platinum palladium sulfide Pt5PdS12 (C2/m, #12), -0.8% uniaxial strain along [100] / TASK / calculated lowest direct band-gap energy E_dir: 1.091 eV
C22H12Se4 (P-1, #2) / HSE06+D3(BJ) / calculated lowest direct band-gap energy E_dir: 2.361 eV
cesium cadmium gallium chloride CsCdGaCl6 (P312, #149) / N12-SX / calculated lowest direct band-gap energy E_dir: 5.051 eV
C10H10Br6IN2P (C2/m, #12) / DD-r2SCANH / calculated lowest direct band-gap energy E_dir: 3.172 eV
Y2O2Te (yttrium oxytelluride) (I4/mmm, #139) / HSE / calculated lowest direct band-gap energy E_dir: 3.039 eV
barium tin oxide Ba3Sn2O7 (Cmmm, #65) / DD-r2SCANH / calculated lowest direct band-gap energy E_dir: 4.684 eV
In2Al3As3Bi2 (Imm2, #44) / HSE / calculated lowest direct band-gap energy E_dir: 0.220 eV
TiSi2C3 (Imm2) / r²SCAN / calculated lowest direct band-gap energy E_dir: 1.271 eV
In2Ga3As4Sb (Cm), on the lattice of In2Al3As4Sb / HSE / calculated lowest direct band-gap energy E_dir: 0.629 eV
Ba2ScBiSn2O9 (Cmmm, #65), on the lattice of Ba2ScBiPb2O9 / HSE / calculated lowest direct band-gap energy E_dir: 3.421 eV / median photon energy of the optical transitions: 7.405 eV
Ga2PSb (I-42d) / GGA-PBEsol / calculated lowest direct band-gap energy E_dir: 0.784 eV
cubic Cs2NaAlF6 (Fm-3m), +2% biaxial strain in the (001) plane, other dimensions held / DD-r2SCANH / calculated lowest direct band-gap energy E_dir: 12.34 eV
strontium calcium germanide SrCaGe (F-43m, #216) / GGA-PBEsol / calculated lowest direct band-gap energy E_dir: 0.386 eV
Al3PAs2 (Imm2, #44), +1.5% biaxial strain in the (001) plane / HSE / calculated lowest direct band-gap energy E_dir: 2.332 eV
hafnium molybdenum tungsten oxide Hf2MoWO10 (Pm, #6) / GGA-PBEsol / calculated lowest direct band-gap energy E_dir: 1.201 eV
cesium indium bismuth bromide Cs2InBiBr6 (Fm-3m, #225), +1% biaxial strain in the (001) plane / evGW0@PBEsol / calculated lowest direct band-gap energy E_dir: 1.773 eV
cesium gold iodide Cs3AuI2 (I4/mmm, #139) / HISS+SOC / calculated lowest direct band-gap energy E_dir: 3.354 eV / orientationally averaged effective hole mass (harmonic average): 1.233 m_0 / G_VRH: 4.34 GPa / isotropic Young's modulus in the Voigt–Reuss–Hill (VRH) scheme: 11.17 GPa / stiffness matrix element C11: 14.42 GPa / stiffness matrix element C12: 9.73 GPa
magnesium aluminum gallium oxide Mg2AlGa3O8 (R-3m, #166) / HSE / calculated lowest direct band-gap energy E_dir: 5.381 eV
MgGa2S2Te2 (C2, #5) / r²SCAN / calculated lowest direct band-gap energy E_dir: 2.078 eV
SrGaPO (P3m1, #156) / GW (G0W0 from r2SCAN) / calculated lowest direct band-gap energy E_dir: 3.327 eV
KSe (P-6m2) / r²SCAN / calculated lowest direct band-gap energy E_dir: 1.435 eV
rhombohedral BaTiO3 (R3m), +1.6% biaxial strain in the (11-20) plane, other dimensions held / HSE / calculated lowest direct band-gap energy E_dir: 4.598 eV; vs expt.: unstrained BaTiO3 (P4mm): smallest direct gap = 3.05 eV (298 K, optical absorption)
scandium gallium chloride ScGaCl6 (C2, #5) / DD-r2SCANH / calculated lowest direct band-gap energy E_dir: 6.327 eV / median photon energy of the optical transitions: 12.03 eV
barium zinc arsenide BaZn2As2 (P-3m1, #164) / HSE / calculated lowest direct band-gap energy E_dir: 0.814 eV / median photon energy of the optical transitions: 3.824 eV